| Crystal | Space group | Theory | Unit cell volume (36 atoms) [Å³] |
|---|---|---|---|
| Li3Ga2H8(BH4) | P2/c | r2SCAN | 382.7 |